Calculated properties

r²SCAN gives YInF6 (space group Fm-3m) an average Bader volume per Y atom of 12.5 Å^3, an average Bader volume per In atom of 11.1 Å^3 and an average Bader volume per F atom of 17.7 Å^3.
r²SCAN predicts that Ti2Ta6V (space group C2/m) has a highest spin moment in any atom-centred sphere of 1.64 μ_B.
r²SCAN gives Sc5Mg2Rh2Pd (space group P4/mbm) a formation energy per atom of -0.59 eV atom⁻¹.
r²SCAN gives the strontium palladium silicide SrPd$_{2}$Si$_{2}$ (space group P4/nmm, #129) a Sr 4d partial density of states at the Fermi level per eV per Sr atom of 0.44, a Pd 4d partial density of states at the Fermi level per eV per Pd atom of 0.25 and a Si 3p partial density of states at the Fermi level per eV per Si atom of 0.50.